{"compound": "CsRbTlBi", "space_group": "Imm2", "method": "r2SCAN+rVV10", "onset of interband transitions [eV]": 0.63, "opaque-surface solar absorptance α_sol [%]": 65, "visible light transmittance of a 10 nm film [%]": 48, "hyperbolic spectral bandwidth Δ(ħω) [eV]": 0.00, "avg. Im ε_inter for λ from 800 to 2500 nm": 9.1}
{"compound": "InSbSe4", "space_group": "P2/m", "method": "r2SCAN+rVV10", "onset of interband transitions [eV]": 0.42, "opaque-surface solar absorptance α_sol [%]": 68, "visible light transmittance of a 10 nm film [%]": 59, "hyperbolic spectral bandwidth Δ(ħω) [eV]": 0.00, "avg. Im ε_inter for λ from 800 to 2500 nm": 7.2}
{"compound": "GaSiP3", "space_group": "Pnma", "method": "r2SCAN", "onset of interband transitions [eV]": 1.22, "opaque-surface solar absorptance α_sol [%]": 57, "visible light transmittance of a 10 nm film [%]": 26, "hyperbolic spectral bandwidth Δ(ħω) [eV]": 0.00, "avg. Im ε_inter for λ from 800 to 2500 nm": 1.0}